Simulation summary

Calculations on rhombohedral CaSb₂Ti (space group R3m) with DFT-HSE06 yield a lowest q = 0 optical phonon frequency ν_opt (minus sign if imaginary) of 113.0 cm-1.